{"formula": "Ti6BaO12", "sg": "C2/m", "xc": "r2SCAN+U", "average atomic basin volume of barium from Bader analysis [Å3]": 26.2, "average atomic basin volume of titanium from Bader analysis [Å3]": 7.1, "average atomic basin volume of oxygen from Bader analysis [Å3]": 13.3}
{"formula": "Ta2CSn", "sg": "R-3m", "xc": "PBEsol", "lowest ω_opt(Γ) (< 0 if imaginary) [1/cm]": 70.12}
{"formula": "Be2GeSiP4", "sg": "I-4", "xc": "r²SCAN", "root-mean-square displacement of beryllium along the c axis at 298 K [Å]": 0.085, "Be RMS displacement ⊥ c at 298 K [Å]": 0.085, "root-mean-square displacement of germanium along the c axis at 298 K [Å]": 0.071, "Ge RMS displacement ⊥ c at 298 K [Å]": 0.071, "root-mean-square displacement of silicon along the c axis at 298 K [Å]": 0.071, "Si RMS displacement ⊥ c at 298 K [Å]": 0.072}
{"formula": "PuYRb2O4", "sg": "P2/m", "xc": "r²SCAN", "energy above the ground-state hull [meV/atom]": 15, "cohesive energy [eV per atom]": 5.34, "calculated density [g/cm³]": 6.63, "ΔHf (incl. SOC) [eV per atom]": -2.802}
{"formula": "2H-tungsten disulfide", "sg": "P6_3/mmc", "case": "H at the S position", "xc": "DD-RSH-CAM", "zero-phonon line (ZPL) for hole capture at q = -1 [eV]": 1.10, "relaxation energy E_rel (hole capture, initial charge -1) [eV]": 0.19, "⟨ħω⟩ (h⁺ capture, initial q = -1) [meV]": 78, "classical hole capture barrier (q = -1) [eV]": 1.07, "PL peak position for radiative hole capture by the -1 charge state [eV]": 0.90, "full width at half maximum of the emission band at 300 K for hole capture at charge -1 [eV]": 0.30}
{"formula": "NbCuO3F", "sg": "P-1", "xc": "r²SCAN", "G [GPa]": 44.6, "Young's modulus E [GPa]": 115, "Poisson's ratio": 0.30, "calculated density [g/cm³]": 4.95, "bulk modulus of elasticity [GPa]": 67.3, "universal anisotropy index A^U": 4.7}
{"formula": "W_Ti at the TiSi(101)/Si(001) interface", "case": "0.84 x 10^14 cm^-2", "xc": "r²SCAN", "remark": "an idealized interface; this method failed its lab check", "bulk-to-interface segregation energy ΔE_seg (TiSi bulk reference) [eV]": -0.12, "ΔΦBn (doped − undoped) [eV]": -0.04}
{"formula": "Pt2SeS", "sg": "P-4m2", "xc": "r²SCAN", "effective mass of electrons in the (001) plane [mₑ]": 0.91, "electron effective mass along [001] [mₑ]": 0.66}